Computed values

crystal; symmetry; method; result
Zr8NO2; No. 164; SevenNet-0 (machine-learned potential); "volume of the conventional unit cell 208.8 Å³; number of atoms in the cell 11"
Cu2MgO4; No. 12; r2SCAN+rVV10; volume of the conventional unit cell (14 atoms) 139.4 Å³
In2C; No. 164; r2SCAN; "volume of the conventional unit cell 53.37 Å³; number of formula units Z 1"
ScSb3S6; No. 11; r2SCAN; "volume of the conventional unit cell 509.4 Å³; number of formula units Z 2"
LiYSe2; No. 164; r2SCAN; "volume of the conventional unit cell 93.29 Å³; number of atoms in the cell 4"
AgCdHgAlTe4; No. 82; r2SCAN; volume of the conventional unit cell (16 atoms) 527.8 Å³
La2Co3RhAs4; No. 115; r2SCAN; "volume of the conventional unit cell 171.5 Å³; number of formula units Z 1"
Os8Al9; No. 139; r2SCAN; volume of the conventional unit cell (34 atoms) 459.7 Å³
cubic trisodium antimonide; -; r2SCAN+rVV10; volume of the conventional unit cell (Z = 4) 410.1 Å³
Sr3CaO4; No. 221; PBEsol; "volume of the conventional unit cell 128.5 Å³; number of formula units Z 1; volume per atom 16.07 Å³"
SrSnS2; No. 11; PBEsol; volume of the conventional unit cell (Z = 2) 204.9 Å³
ZrAg5; No. 123; TPSS; "volume of the conventional unit cell (Z = 1) 107.1 Å³; volume per atom 17.85 Å³"
wurtz-stannite AgCd2GaS4; -; HSE06+D3; volume of the conventional unit cell (Z = 2) 363.2 Å³
PbTiS3; No. 221; PET-OMAD-S (machine-learned potential); "volume of the conventional unit cell 104.1 Å³; number of formula units Z 1; volume per atom 20.82 Å³"
BaMgInAl2; No. 44; r2SCAN; volume of the conventional unit cell (Z = 2) 265.1 Å³
rock-salt scandium(III) nitride; -; PET-OMAD-S (machine-learned potential); volume of the conventional unit cell (Z = 4) 89.09 Å³
Nb3VSe10; No. 6; r2SCAN+D3(BJ); volume of the conventional unit cell (Z = 1) 358.2 Å³
Zn2SeO; No. 115; HISS; "volume of the conventional unit cell (8 atoms) 130.6 Å³; volume per atom 16.33 Å³"
Nb6PdPt; No. 200; PET-OMAD-S (machine-learned potential); "volume of the conventional unit cell 135.2 Å³; number of atoms in the cell 8"
SrMg2Bi2; No. 12; PBEsol; "volume of the conventional unit cell 308.9 Å³; number of atoms in the cell 10"
frankdicksonite (barium difluoride); -; PBE; volume of the conventional unit cell (Z = 4) 238.4 Å³
Zr3SSeTe4; No. 156; r2SCAN+rVV10; volume of the conventional unit cell (Z = 1) 258.7 Å³
SrCoRuO5; No. 15; r2SCAN; "volume of the conventional unit cell 410.2 Å³; number of atoms in the cell 32"
LaPd5Sn2; No. 139; PET-OMAD-S (machine-learned potential); volume of the conventional unit cell (16 atoms) 289.0 Å³
GaAl2As3; No. 119; PET-MAD-S 1.6 (machine-learned potential); "volume of the conventional unit cell (Z = 2) 274.8 Å³; volume per atom 22.90 Å³"
thallium bismuth ditelluride; No. 160; r2SCAN; "volume of the conventional unit cell (hexagonal axes, 12 atoms) 434.4 Å³; volume per atom 36.20 Å³"
KCuMnN2; No. 115; PBEsol; "volume of the conventional unit cell 75.33 Å³; number of formula units Z 1"
K2AuBr2Cl2; No. 65; vdW-DF3-opt1; "volume of the conventional unit cell 414.5 Å³; number of atoms in the cell 14; volume per atom 29.61 Å³"
La2GaTe; No. 63; LDA; "volume of the conventional unit cell (16 atoms) 475.1 Å³; volume per atom 29.70 Å³"
barium monofluoride; No. 166; r2SCAN; "volume of the conventional unit cell (hexagonal axes) 363.4 Å³; number of formula units Z 6"
pyrite-type tin(IV) oxide; No. 205; r2SCAN; "volume of the conventional unit cell 132.7 Å³; number of formula units Z 4"
TaNbN2; No. 156; PBE; "volume of the conventional unit cell 52.79 Å³; number of formula units Z 1"